{"compound": "SnNb3Zr3Sb", "space_group": "R3, rhombohedral", "method": "DFT-PBEsol", "conventional cell volume (hexagonal axes) [Å³]": 473.3, "number of formula units Z": 3}
{"compound": "V3Ti", "space_group": "Cmcm, orthorhombic", "method": "DFT-PBEsol", "conventional cell volume (16 atoms) [Å³]": 221.2}